First-principles data

r²SCAN run on monoclinic Ca1 Li2 S4 Th1 in P2/m finished: effective mass of electrons at an angle of 2° to [101] = 0.52 mₑ, electron effective mass along b = 0.66 mₑ, [10−1]-direction electron mass = 2.6 mₑ
r²SCAN run on tetragonal Cu1 F1 Se1 Sr1 in P4/nmm finished: electron effective mass in the ab plane = 0.27 mₑ, electron effective mass along the c axis = 0.40 mₑ